Computed values

Si26As14Te48S12 glass
functional: r²SCAN+rVV10
remark: a learned potential made the glass
harmonic heat capacity (100 K): 0.188 J/(g K)
harmonic heat capacity (150 K): 0.227 J/(g K)
harmonic heat capacity (200 K): 0.250 J/(g K)
harmonic heat capacity (250 K): 0.265 J/(g K)
harmonic heat capacity (300 K): 0.274 J/(g K)
harmonic heat capacity (400 K): 0.285 J/(g K)

MgNi4Au (F-43m, no. 216)
functional: r2SCAN
calculated band gap with spin-orbit coupling: 0.00 eV

Pm-3m SrTiO3(110) on Pnma Sn2S3(101)
functional: r²SCAN+rVV10 with HSE06 band edges
valence offset (film less substrate): -2.26 eV
conduction offset (film less substrate): -0.14 eV

Ti3Ta3Sb2 (R32, no. 155)
functional: r2SCAN
reflectance (450 nm): 52 %
reflectance (550 nm): 55 %
reflectance (633 nm): 54 %
reflectance (650 nm): 54 %

CrTi2SiC4 (P3m1, no. 156)
functional: PET-OMat-S (machine-learned potential)
lowest optical phonon at the zone centre (negative if imaginary): 107.9 cm⁻¹

MgIn2GeO6 (R3, no. 146)
functional: r2SCAN
powder d: 1.07 pm/V
largest d with pump and harmonic polarised alike: 1.93 pm/V
Miller ratio: 0.041 pm/V

Ca2Ir3Al9 (Cmcm, no. 63)
functional: r2SCAN
elastic constant (C11): 240 GPa
elastic constant (C12): 87.5 GPa
elastic constant (C13): 57.8 GPa
elastic constant (C22): 228 GPa
elastic constant (C23): 77.5 GPa
elastic constant (C33): 181 GPa

Ca2PdSi (P2_1/m, no. 11)
functional: r2SCAN
volume: 24.7 Å³ per atom